DFT results

r2SCAN predicts that As2CuGa3Te2 in P-4m2 has a strain at the best match to InP(001) that keeps its symmetry of 1.6 %, a smallest cell that fits InP(001) within 2% of 17 Å², a strain at the best simple match to InP(001) that keeps its symmetry of 1.6 % and a strain at the best simple match to InP(001) of 1.6 %.